compound; space group; case; method; remark; result
Cs2Se; P42/mnm; -; hybrid DFT (HSE06); -; calculated band gap 1.81 eV
F-43m NbRuSb(110) with a Fm-3m hafnium oxide (110) overlayer; -; -; r2SCAN+rVV10 with HSE06 band edges; -; "valence offset (film less substrate) -3.30 eV; conduction offset (film less substrate) 1.13 eV"
C10H10F2O6; No. 2; -; r2SCAN+rVV10 shifted to the HSE06 gap; -; "refractive index at 589 nm (at 32° from b) 1.55; refractive index at 589 nm (at 23° from c) 1.62; refractive index at 589 nm (at 44° from a) 1.64"
K3Bi2InS6; C2/m; -; r2SCAN+rVV10; -; mean electron mass 0.35 electron masses
Sc6AlN7; I4/mmm; C substituting for N (site 2 of 4), 14.3% C; DFT (PBEsol); -; calculated gap between filled and empty levels 0.000 eV
Ag-Au-Zn compound Ag3AuZn4; No. 139; -; DFT (r2SCAN); -; states at Fermi level with spin-orbit coupling 0.22 per eV per atom
HoRuB2; Pnma; -; DFT (r2SCAN); -; "unscreened plasma energy of free electrons 2.29 eV; least unscreened plasma energy over polarisations 2.20 eV; lowest plasmon 19.44 eV; sunlight absorbed by an opaque piece 50 %; daylight through a 10 nm film 24 %; width of hyperbolic range 0.00 eV"
amorphous Si58Mg42 oxynitride with 26% N; -; -; r2SCAN+rVV10; "a learned potential made the glass; this method failed its lab check; its conductivities tend to be low"; "Allen-Feldman thermal conductivity (100 K) 0.495 W/(m K); Allen-Feldman thermal conductivity (150 K) 0.737 W/(m K); Allen-Feldman thermal conductivity (200 K) 0.906 W/(m K); Allen-Feldman thermal conductivity (250 K) 1.03 W/(m K); Allen-Feldman thermal conductivity (400 K) 1.23 W/(m K); Allen-Feldman thermal conductivity (500 K) 1.29 W/(m K)"
K6TeO6; No. 148; -; DFT (r2SCAN); -; "electrons per atom (filled shells, O 2p) 5.2; band centre from the valence band top (filled shells, O 2p) -1.26 eV"
BaCaZr2O6; Amm2; on the lattice of BaCaTi2O6; mBJ; -; hole mass (harmonic mean over directions) 1.504 m_e
strontium titanium oxide Sr3TiO5; No. 140; hole carriers; r2SCAN with spin–orbit coupling; -; "Seebeck coefficient at 600 K (doping 1e+18 per cm³) 818 μV/K; Seebeck coefficient at 600 K (doping 1e+19 per cm³) 620 μV/K; Seebeck coefficient at 600 K (doping 1e+20 per cm³) 421 μV/K; Seebeck coefficient at 600 K (doping 1e+21 per cm³) 222 μV/K"
lithium calcium bismuth antimonide Li3Ca3Bi2Sb; No. 189; -; r2SCAN+rVV10; -; "electron mass (in the ab plane) 0.96 m_e; electron mass (along c) 0.11 m_e"